S4 Sn3 (R-3m, No. 166) was studied in r²SCAN+rVV10, where its imaginary dielectric function ε2 (interband only) at 3 eV equals 15 and its imaginary dielectric function ε2 (interband only) at 5 eV equals 9.1.

A native Ti interstitial in O16 Sn7 Ti1 (Immm, No. 71) was studied in r²SCAN with HSE06 band edges (remark: further charges may be stable), where its zero-phonon energy for hole capture at a centre of charge +3 equals 1.98 eV, its lattice relaxation energy for hole capture by the +3 charge state equals 0.99 eV, its mean phonon energy Eph for capture of a hole by the +3 charge state equals 73 meV, its Huang–Rhys factor S (lower bound, hole capture, q = +3) equals 13.5 and its peak emission energy Eem for hole capture at charge +3 (if radiative) equals 0.99 eV.

Within DFT (r2SCAN), SrCu4TiO(PO4)4 (P4212) is found to have a Pugh's ratio B/G of 2.08, a longitudinal sound velocity of 5.78 km/s, a transverse speed of sound of 3.13 km/s, a Debye velocity of 3.49 km/s, a θ_Debye of 457 K and a minimum phonon thermal conductivity of 1.3 W/m·K.

Substitutional vanadium on the Hf site in cubic hafnium tungstate was studied in r²SCAN with HSE06 band edges, where its transition level ε(0/-) measured from the VBM equals 3.15 eV, its transition level ε(0/-) measured down from the CBM equals 2.29 eV and its transition level ε(-/2-) measured from the VBM equals 4.55 eV.

Cl2 Re3 S4 Tl1 (P-1, No. 2) was studied in r²SCAN+rVV10, where its C45 equals 1.4 GPa, its C46 equals 0.3 GPa and its C56 equals -1.2 GPa.

Within DFT (r2SCAN), B4 Ca1 Ru1 (Pbam, No. 55) is found to have a real part of the relative permittivity at 633 nm of 6.4 and an ε″(633 nm) of 15.

Within r²SCAN+rVV10, the Br1 Cl2 In1 (110) surface (C2/c, No. 15) is found to have a depth of the valence band maximum below the vacuum level in semilocal DFT of 8.14 eV and a surface electron affinity Eea calculated with a semilocal XC functional of 4.61 eV.

ZnAlAsS (R3m) was studied in Boltzmann equation in r²SCAN, where its coherence fraction κC/(κP + κC) at 300 K from r2SCAN BTE calculations equals 1.00 %, its ratio of maximum to minimum directional lattice thermal conductivity at 300 K from the Boltzmann transport equation with the r2SCAN functional equals 1.00, its lowest directional κL at 300 K (r2SCAN) equals 17.5 W/m·K, its average phonon broadening relative to mode frequency at 300 K from the BTE with the r2SCAN functional equals 1.00 % and its Tr(κL)/3 at 300 K from DFT (r2SCAN) and the Boltzmann transport equation equals 17.55 W/m·K.

RuRhCuGe (F-43m) was studied in DFT (r2SCAN), where its K0 equals 235 GPa.

the monoclinic double perovskite Sr2InNbO6 (10-1) surface (O-terminated, with O and O beneath) was studied in DFT (r2SCAN), where its surface energy equals 1.27 J/m².

Bi1 Pd4 Pt4 (I4/mmm, No. 139) was studied in DFT (r2SCAN), where its ρλ along the worst axis equals 10.6 ×10⁻¹⁶ Ω m².

Within r²SCAN+rVV10, thallium bismuth selenide (TlBiSe2) (R-3m, No. 166) is found to have a specific heat cv at 298 K of 0.172 J g⁻¹ K⁻¹.

Within DFT (r2SCAN), Pd5 Pt2 (C2/m, No. 12) is found to have a calculated Eg^SOC of 0.00 eV.

Within DFT (r2SCAN), Hf1 N3 Ta1 (C2/m, No. 12) is found to have a net magnetization of 0.00 μB per atom.

indium(III) antimonide (InSb) (Cmcm, No. 63) (biaxial ε∥ = +2.4%, (010) plane) was studied in DFT-PBEsol (remark: doubtful: it relaxed to a cell whose proportions differ from the given one's by over 8%), where its lowest optical-branch frequency at the BZ center (negative for an imaginary mode) equals 15.47 cm^-1.

A vacancy on the O sublattice in X2 phase yttrium monosilicate (on the 8f position with (x, y, z) = (0.09, 0.5, 0.14)) was studied in DD-RSH-CAM (remark: further charges may be stable), where its 300 K emission peak width (FWHM) for capture of a VBM hole by the -1 charge state equals 0.65 eV.

Within DFT (r2SCAN), Ru2 Ti1 V1 (Fm-3m, No. 225) is found to have a fractional change in magnetic moment per fractional change in volume of 5.08 and a K of 238 GPa.

a solid solution of carbon in copper at a temperature of 550 K was studied in DFT (r2SCAN), where its segregation free energy at grain boundaries (ΔF_seg) equals -0.763 eV, its strongest segregation energy equals -0.960 eV and its volume misfit of the solute atom equals 9.58 Å^3.

Within DFT (r2SCAN), the Ba3 O7 Ru1 Zr1 (101) surface (I4mm, No. 107) (terminated by half a plane of Ba, with O, Ba and O beneath) is found to have an E_vac − EF of 2.59 eV.

Within r²SCAN+rVV10, Am2 Se4 Sr1 (I-42d, No. 122) is found to have a ħω_p of 0.87 eV, a r.m.s. Fermi speed of 1.09 ×10⁵ m/s, a product of electrical resistivity ρ and carrier mean free path λ of 80.6 ×10⁻¹⁶ Ω m², a plasma frequency along the direction where it is lowest of 0.74 eV, a ħω_p (max) of 0.93 eV and a product of resistivity and electron mean free path along the most favourable axis of 72.7 ×10⁻¹⁶ Ω m².

Within PET-OMAD-S (machine-learned potential), Br1 Cd1 Cl3 K2 (Cm, No. 8) is found to have a K0 of 17 GPa.

Within DFT (r2SCAN), Al4 In1 Rh1 Y1 (P4/mmm, No. 123) is found to have a λ_dip (reflectance) of 430 nm and a R at the reflectance dip of 45 %.

Ag1 Mn4 Se8 (F-43m, No. 216) was studied in hybrid DFT (HSE06), where its calculated energy gap for one spin direction equals 1.90 eV.

Holes in Ca3 O7 Ti2 (Cmc2_1, No. 36) was studied in r²SCAN + SOC (remark: The holes are so heavy that they may hop rather than move in bands, which the calculation assumes), where its S (300 K, doping 1e+18 cm⁻³) equals 804 μV K⁻¹, its S (300 K, doping 1e+19 cm⁻³) equals 606 μV K⁻¹, its S (300 K, doping 1e+20 cm⁻³) equals 407 μV K⁻¹ and its S (300 K, doping 1e+21 cm⁻³) equals 208 μV K⁻¹.

Within DFT (r2SCAN), Ni1 Pt1 W1 (Pmmn, No. 59) is found to have a shear modulus G of 129 GPa and an elastic modulus (E) of 338 GPa.

Within r²SCAN+rVV10, amorphous B55N23H22 at 2.413 g/cm³ (remark: a learned potential made the glass) is found to have a Cahill-Watson-Pohl minimum thermal conductivity at T = 300 K of 2.0 W/m·K, a high-temperature limit of the Cahill-Pohl minimum thermal conductivity of 4.4 W/m·K, a longitudinal wave velocity of 12.4 km/s and a transverse sound velocity of 7.45 km/s.

Within r²SCAN+rVV10, Pu2BrCl4 (R-3m) is found to have a nearest-neighbour Pu–Cl distance of 2.88 angstrom and a nearest-neighbour Pu–Br distance of 2.89 angstrom.

Within DFT (r2SCAN), La8 Zr1 (I4/mmm, No. 139) is found to have an electric field gradient (EFG) Vzz at zirconium nuclei of 1.18 ×10²¹ V/m², an asymmetry parameter η of the Zr EFG tensor of 0.00, a magnitude of e²qQ/h at the Zr site of 5.00 MHz and a position of the highest-frequency peak in the zirconium NQR spectrum of 1.50 MHz.

Ti2Co (I4/mmm) (+2.4% uniaxial strain along [110]) was studied in PBEsol+DMFT, where its largest screened d-shell local moment in the paramagnetic phase equals 0.290 Bohr magnetons, its maximum instantaneous local moment of a d shell equals 1.650 Bohr magnetons and its mass enhancement m*/m equals 1.381.

In1 N4 Sc1 Zr2 (Cmmm, No. 65) was studied in DFT (r2SCAN), where its λ equals 0.588 and its average distance an electron travels between collisions at 300 K equals 5.624 nm.

Within DFT-PBEsol, Bi2 Ni1 Ru1 Ti2 (I-42d, No. 122) (+1.6% biaxial (001) strain at constant perpendicular cell length) is found to have an electron effective mass m* of 0.95 m₀.

Within DFT (r2SCAN), Pt9 V1 Y2 (P4/mmm, No. 123) is found to have a C11 of 288 GPa, a C12 of 164 GPa, a C13 of 160 GPa, a C33 of 287 GPa, a C44 of 101 GPa and a C66 of 105 GPa.